Th2CmO6 [P-3m1] / r2SCAN meta-GGA / DFT+SOC formation energy -3.805 eV/atom / electronic density of states N(EF) with SO coupling 0.19 per eV per atom